DFT results

Compound, Space group, System, Theory, Remark, Result, lab value
interface between YAu and diamond(110), -, -, r²SCAN, -, energy per unit interface area 3.78 J/m2, -
ZnInAl3, Cm, -, HSE, -, softest optical mode frequency at q = 0 (negative if unstable) 67.39 cm^-1, -
AuAg2F, R3m, -, r²SCAN, -, average QTAIM atomic volume of Ag 16.0 Å³; average QTAIM atomic volume of Au 18.6 Å³; average QTAIM atomic volume of F 11.2 Å³, -
MgCuYTe3, P21/m, p-type conduction, r²SCAN with spin–orbit coupling, "The undoped crystal's own electrons and holes change the coefficient by 10 μV/K or more up to 10¹⁸ per cm³ at 600 K and up to 10¹⁹ at 900 K, and the second set's often at heavier doping and lower temperature too. Those values hang on the gap, and on giving electrons and holes the same relaxation time. r2SCAN usually makes a gap too narrow. HSE06 gives these bands a gap of 0.88 eV", Seebeck coefficient at 600 K and a carrier concentration of 1e+18 cm⁻³ 472 uV/K; Seebeck coefficient at 600 K and a carrier concentration of 1e+19 cm⁻³ 338 uV/K; Seebeck coefficient at 600 K and a carrier concentration of 1e+20 cm⁻³ 160 uV/K, -
AlRbAs2O7, P-1, -, r²SCAN, -, E_above_hull 0.0 meV atom⁻¹; cohesion energy 4.70 eV per atom; mass density 4.06 g/cm3, "density = 4.09 g/cm³ (triclinic, calculated from lattice parameters, X-ray diffraction)"
Rh3NiNa2F12, R-3m, -, HSE, -, calculated E_g (one spin channel) 3.58 eV, -
olivine-type HoNaGeO4, -, -, r²SCAN, 4f levels left out, E_above_hull 0.0 meV atom⁻¹; mass density 5.64 g/cm3, -
ZnHg2S3, Cmc21, "Hg vacancy, growth conditions most conducive to defect formation", r²SCAN with HSE06 band edges, further charges may be stable, formation energy in the +4 charge state with the Fermi level at the valence band maximum 0.13 eV; formation energy in the +2 charge state with the Fermi level at the valence band maximum 0.68 eV; formation energy in the +1 charge state with the Fermi level at the valence band maximum 1.58 eV; formation energy in the 0 charge state with the Fermi level at the valence band maximum 1.86 eV; formation energy in the -2 charge state with the Fermi level at the valence band maximum 3.00 eV, -
cubic perovskite CsGeBr3, -, Ge vacancy, HSE, "By its imaginary polar vibration the perfect crystal would distort at 0 K, and these numbers are for the undistorted form", acceptor ionization energy (0/-1) 0.00 eV; (0/-1) defect level below the bottom of the conduction band 0.88 eV; (-1/-2) defect level above the top of the valence band 0.00 eV; (-1/-2) defect level below the bottom of the conduction band 0.88 eV, -
Ti6GeSb2, P-62m, -, r²SCAN, -, average QTAIM atomic volume of Ti 12.9 Å³; average QTAIM atomic volume of Ge 24.1 Å³; average QTAIM atomic volume of Sb 30.3 Å³, -
wurtzite-stannite HgCu2GeS4, Pmn21, "Ge vacancy, growth conditions most conducive to defect formation", r²SCAN with HSE06 band edges, further charges may be stable, formation energy in the +2 charge state with the Fermi level at the valence band maximum 2.42 eV; formation energy in the +1 charge state with the Fermi level at the valence band maximum 3.02 eV; formation energy in the 0 charge state with the Fermi level at the valence band maximum 3.12 eV; formation energy in the -1 charge state with the Fermi level at the valence band maximum 4.08 eV; formation energy in the -2 charge state with the Fermi level at the valence band maximum 4.95 eV; formation energy in the -4 charge state with the Fermi level at the valence band maximum 7.42 eV, -
ZnMgSi2N4, P21, (10-1) face, r²SCAN, -, surface energy γ 2.16 J/m2, -
Sn2PtBa, Cmcm, -, r²SCAN, -, free-carrier plasma energy without interband screening 4.01 eV; smallest principal value of unscreened ħω_p 2.86 eV; energy of the lowest plasmon mode 11.50 eV; solar absorptance of an opaque sample 50 %; visible light transmittance of a 10 nm film 32 %; spectral extent of optical hyperbolicity 0.00 eV, -
Ni2CuBiO6, R-3, -, r²SCAN+U+rVV10, -, magnetization M 0.00 μ_B/atom, -
Nb5N2, P-1, -, r²SCAN, -, mass density 8.24 g/cm3; E_hull (compound itself excluded from the hull) 16 meV atom⁻¹; cohesion energy 6.85 eV per atom; density of states at the Fermi level 0.50 per eV per atom, -
TiZrC, P3m1, -, GGA-PBEsol, without LO-TO splitting, highest Γ-point phonon frequency 595 cm^-1, -